Ag2Cu2In (space group R-3m, no. 166) / DFT (r2SCAN) / unit cell volume (hexagonal axes, 15 atoms): 247.2 Å³
VIn2Ga2 (space group Fmmm, no. 69) / MACE-MPA-0 (machine-learned potential) / unit cell volume (Z = 4): 440.1 Å³ / volume per atom: 22.00 Å³
NaCd2GaO4 (space group I-42m, no. 121) / DFT (r2SCAN) / unit cell volume (16 atoms): 232.3 Å³
TiTa3Si2 (space group Cmmm, no. 65) / DFT (r2SCAN) / unit cell volume: 380.4 Å³ / number of atoms in the cell: 24
Li5AuB6C6 (space group R-3m, no. 166) / DFT (r2SCAN) / unit cell volume (hexagonal axes): 431.5 Å³ / number of formula units Z: 3
Y4HfCN4 (space group I4/m, no. 87) / DFT (r2SCAN) / unit cell volume (20 atoms): 284.5 Å³ / volume per atom: 14.23 Å³
1T-NiTe2 (space group P-3m1) / DFT (LDA) / unit cell volume (3 atoms): 65.42 Å³
HgZn2S3 (space group Fdd2, no. 43) / r²SCAN+rVV10 / unit cell volume: 2032 Å³ / number of atoms in the cell: 96 / volume per atom: 21.17 Å³
ZnP3 (space group Pmmn, no. 59) / DFT (r2SCAN) / unit cell volume (Z = 2): 148.3 Å³
TlF (space group Pbcm, no. 57) / DFT (LDA) (remark: doubtful) / unit cell volume: 156.0 Å³ / number of atoms in the cell: 8
CoRh3O6 (space group R-3m, no. 166) / r²SCAN+U / unit cell volume (hexagonal axes): 333.9 Å³ / number of formula units Z: 3
BaC6 (space group P63/mmc, no. 194) / DFT (r2SCAN) / unit cell volume (Z = 2): 171.1 Å³
Nb3Ge (space group Pm-3m, no. 221) / DFT-PBE / unit cell volume: 69.67 Å³ / number of formula units Z: 1 / volume per atom: 17.42 Å³
GaAlN2 (space group P3m1, no. 156) / PET-OMat-S+D3(BJ) (machine-learned potential) / unit cell volume: 43.81 Å³ / number of formula units Z: 1
RhCoPt2 (space group R-3m, no. 166) / DFT-PBEsol / unit cell volume (hexagonal axes, Z = 3): 164.2 Å³
KRbH2F4 (space group I422) / DFT-PBEsol / unit cell volume: 231.4 Å³ / number of formula units Z: 2